Simulation summary

Ag₄SeF₂ [P2/m] by PBEsol => unit cell volume (Z = 1) 125.9 Å³
BaCuSnS₄ [I4mm] by PBEsol => unit cell volume 322.5 Å³, number of atoms in the cell 14, volume per atom 23.03 Å³
ZrSi₇C₈ [P3m1] by PET-OMat-S (machine-learned potential) => unit cell volume 179.3 Å³, number of atoms in the cell 16, volume per atom 11.20 Å³
Rb2BaAu4Te4 [Pmm2] by r2SCAN => unit cell volume 412.7 Å³, number of formula units Z 1
calcite-type InBO3 [R-3c] by PET-OMat-S (machine-learned potential) => unit cell volume (hexagonal axes, 30 atoms) 326.9 Å³, volume per atom 10.90 Å³
Ba2MoO5 [Pna21] by r2SCAN+U => unit cell volume (Z = 4) 495.0 Å³, volume per atom 15.47 Å³
SnO₂ (tin(IV) oxide) [C2/m] by PBEsol => unit cell volume (18 atoms) 254.6 Å³, volume per atom 14.14 Å³
TaIrSi [Pnma] by r2SCAN+SOC => unit cell volume 175.7 Å³, number of atoms in the cell 12
Tl₂Pt₃SnS₆ [P3̄m1] by r2SCAN => unit cell volume 282.6 Å³, number of formula units Z 1, volume per atom 23.55 Å³
defect chalcopyrite cadmium aluminum selenide [I4̄] by r2SCAN => unit cell volume (14 atoms) 364.1 Å³
Ho₂S₃ (diholmium trisulfide) [Pnma] by PBE => unit cell volume 426.6 Å³, number of formula units Z 4
In4Se3 [Pnnm] by PBEsol => unit cell volume (28 atoms) 755.9 Å³
NaAsSe2 [Pbca] by revPBE+D3 (remark: it relaxed far from the starting structure) => unit cell volume 1512 Å³, number of atoms in the cell 64
Cs₂NaCmCl₆ [Fm3̄m] by r2SCAN+rVV10 => unit cell volume 1244 Å³, number of atoms in the cell 40
Ge₅C₃ [P4̄3m] by MACE-MPA-0 (machine-learned potential) => unit cell volume 116.7 Å³, number of atoms in the cell 8
Nb2HSe4 [Pmma] by r2SCAN => unit cell volume 283.8 Å³, number of atoms in the cell 14
Co₂Ge₃ [C2/c] by MACE-MPA-0 (machine-learned potential) => unit cell volume 296.4 Å³, number of atoms in the cell 20, volume per atom 14.82 Å³
LiGe₂VO₆ [P2₁/c] by r2SCAN+U => unit cell volume 442.0 Å³, number of atoms in the cell 40
MgCuPBr [R3m] by PBE+D3(BJ) => unit cell volume (hexagonal axes, 12 atoms) 239.7 Å³
Ba6SiGeO10 [I-42m] by rigid-ion Morse (force field) => unit cell volume (36 atoms) 623.6 Å³
Li₄Pt₂AgAl [R3̄m] by PBEsol => unit cell volume (hexagonal axes, 24 atoms) 315.0 Å³, volume per atom 13.13 Å³
CdBi2 [I4122] by PET-OMAD-S (machine-learned potential) => unit cell volume 400.3 Å³, number of atoms in the cell 12
Pb₄STe₃ [P4/mmm] by PBEsol => unit cell volume 253.3 Å³, number of formula units Z 1, volume per atom 31.66 Å³
Hf3Zr3O2 [C2] by PBE => unit cell volume 284.5 Å³, number of atoms in the cell 16, volume per atom 17.78 Å³